DFT results

NaCuCdS2 (space group P3m1), at 4.5 GPa / r2SCAN+rVV10 (remark: doubtful) / harmonic mean of the directional hole effective masses 0.381 mₑ
InGa2BN4 (space group P-4m2) / DFT (PBEsol) / harmonic mean of the directional hole effective masses 0.369 mₑ
Ca2AuO2Cl (space group R-3m), +2% biaxial strain in the (0001) plane / HSE06 hybrid DFT (remark: doubtful: the k-points may have missed a band edge, or a crossing of bands) / harmonic mean of the directional hole effective masses 1.607 mₑ
MgBeZn2O4 (space group No. 121) / MS0 / harmonic mean of the directional hole effective masses 0.919 mₑ